{"compound": "Ag6Cu6Sb4SeS12", "space_group": "I-43m, cubic", "method": "r²SCAN", "Fermi-level DOS including spin-orbit effects [per eV per atom]": 0.50}
{"compound": "SrPtZn", "space_group": "P63/mmc, hexagonal", "method": "r²SCAN", "Fermi-level DOS including spin-orbit effects [per eV per atom]": 0.38}
{"compound": "Zr2NbSn", "space_group": "P4/mmm", "method": "r²SCAN", "Fermi-level DOS including spin-orbit effects [per eV per atom]": 0.72}
{"compound": "BaMg4Sn8", "space_group": "I4/mmm, tetragonal", "method": "r²SCAN", "Fermi-level DOS including spin-orbit effects [per eV per atom]": 0.49}